Computed values

Ni-B-Ta metallic glass (30 at.% B and 20 at.% Ta, balance Ni) / DFT-r2SCAN (remark: a learned potential made the glass; this method failed its lab check) / total thermal conductivity (T = 100 K) 1.73 W m⁻¹ K⁻¹ / total thermal conductivity (T = 150 K) 2.45 W m⁻¹ K⁻¹ / total thermal conductivity (T = 200 K) 3.13 W m⁻¹ K⁻¹ / total thermal conductivity (T = 250 K) 3.78 W m⁻¹ K⁻¹ / total thermal conductivity (T = 400 K) 5.74 W m⁻¹ K⁻¹ / total thermal conductivity (T = 500 K) 7.06 W m⁻¹ K⁻¹
amorphous Zr67B22Nb11 / DFT-r2SCAN (remark: a learned potential made the glass; this method failed its lab check) / total thermal conductivity (T = 100 K) 1.92 W m⁻¹ K⁻¹ / total thermal conductivity (T = 150 K) 2.70 W m⁻¹ K⁻¹ / total thermal conductivity (T = 200 K) 3.46 W m⁻¹ K⁻¹ / total thermal conductivity (T = 250 K) 4.22 W m⁻¹ K⁻¹ / total thermal conductivity (T = 400 K) 6.52 W m⁻¹ K⁻¹ / total thermal conductivity (T = 500 K) 8.08 W m⁻¹ K⁻¹